Ag2Ga2Te3Se (C2)
functional: r2SCAN+rVV10
unit cell volume: 458.4 Å³
number of formula units Z: 2
volume per atom: 28.65 Å³

TaNiB (Cmcm)
functional: BEEF-vdW
unit cell volume: 135.0 Å³
number of formula units Z: 4